Within DFT (r2SCAN), monoclinic Eu3H3O8V (space group P21/m, #11) is found to have a states at the Fermi level of 0.92 per eV per atom.
Within DFT (r2SCAN), orthorhombic Al4La3Ni (space group Pmmn, #59) is found to have a states at the Fermi level of 0.64 per eV per atom.
tetragonal Ge3La2Ni4Sb (space group P-4m2, #115) was studied in DFT (r2SCAN), where its states at the Fermi level equals 0.59 per eV per atom.
orthorhombic Ag2AlGaSr (space group Imm2, #44) was studied in DFT (r2SCAN), where its states at the Fermi level equals 0.34 per eV per atom.
Within r2SCAN+rVV10, Sr2NiGe (space group R3m) is found to have a states at the Fermi level of 0.83 per eV per atom.
Within r2SCAN+rVV10, rhombohedral PS2Zr2 (space group R-3m, #166) is found to have a states at the Fermi level of 0.34 per eV per atom.
hexagonal CrPt6V (space group P-6m2, #187) was studied in DFT (r2SCAN), where its states at the Fermi level equals 1.30 per eV per atom.
Within DFT (r2SCAN), tetragonal AgHf2Mo (space group P4/mmm, #123) is found to have a states at the Fermi level of 0.73 per eV per atom.
monoclinic BaBi2Pd2 (space group P21/m, #11) was studied in r2SCAN+rVV10, where its states at the Fermi level equals 0.48 per eV per atom.
Within DFT (r2SCAN), cubic BiGa4Sn (space group F-43m, #216) is found to have a states at the Fermi level of 0.45 per eV per atom.
tetragonal AgPt3Sb4Sr2 (space group P-4m2, #115) was studied in DFT (r2SCAN), where its states at the Fermi level equals 0.33 per eV per atom.
triclinic Ag3Ga3Zn2 (space group P-1, #2) was studied in DFT (r2SCAN), where its states at the Fermi level equals 0.28 per eV per atom.
Within DFT (r2SCAN), Sc3HfIn4 (space group Pmma) is found to have a states at the Fermi level of 0.52 per eV per atom.
rhombohedral AlCa2Pt3 (space group R-3m, #166) was studied in DFT (r2SCAN), where its states at the Fermi level equals 0.38 per eV per atom.
orthorhombic GaHf2Pd (space group Amm2, #38) was studied in DFT (r2SCAN), where its states at the Fermi level equals 0.79 per eV per atom.
tetragonal AlGa2V (space group I-4m2, #119) was studied in DFT (r2SCAN), where its states at the Fermi level equals 0.15 per eV per atom.
Within DFT (r2SCAN), CaAuIn (space group P-6m2) is found to have a states at the Fermi level of 0.41 per eV per atom.
trigonal EuSe3Sr2 (space group P-3m1, #164) was studied in r2SCAN+rVV10, where its states at the Fermi level equals 0.12 per eV per atom.
La2GaGe2 (space group C2/m) was studied in DFT (r2SCAN), where its states at the Fermi level equals 0.25 per eV per atom.
Within DFT (r2SCAN), orthorhombic H4NiRa (space group Cmcm, #63) is found to have a states at the Fermi level of 0.032 per eV per atom.
Within r2SCAN+rVV10, TlCuPaSe4 (space group P21/m) is found to have a states at the Fermi level of 0.13 per eV per atom.
orthorhombic AlCeNi4 (space group Cmmm, #65) was studied in DFT (r2SCAN), where its states at the Fermi level equals 1.00 per eV per atom.
cubic Mg4P6Rh7 (space group Im-3m, #229) was studied in DFT (r2SCAN), where its states at the Fermi level equals 0.26 per eV per atom.
tetragonal AgIn2Rh (space group P4/mmm, #123) was studied in DFT (r2SCAN), where its states at the Fermi level equals 0.52 per eV per atom.
orthorhombic Cu2In9Sr3 (space group Immm, #71) was studied in DFT (r2SCAN), where its states at the Fermi level equals 0.34 per eV per atom.
Within r2SCAN+rVV10, Y6CuBr10 (space group P-1) is found to have a states at the Fermi level of 0.34 per eV per atom.
orthorhombic Sb4Sc3Ti (space group Cmmm, #65) was studied in DFT (r2SCAN), where its states at the Fermi level equals 0.27 per eV per atom.
Within r2SCAN+rVV10, La6As3TeSe2 (space group C2/m) is found to have a states at the Fermi level of 0.41 per eV per atom.
rhombohedral MgSc2YZn4 (space group R-3m, #166) was studied in DFT (r2SCAN), where its states at the Fermi level equals 0.65 per eV per atom.
hexagonal AlCeNi (space group P-62m, #189) was studied in DFT (r2SCAN), where its states at the Fermi level equals 0.64 per eV per atom.
orthorhombic Ba3Pd4Sn4 (space group Immm, #71) was studied in DFT (r2SCAN), where its states at the Fermi level equals 0.58 per eV per atom.
Within DFT (r2SCAN), monoclinic Co2LaSn2 (space group C2/m, #12) is found to have a states at the Fermi level of 0.52 per eV per atom.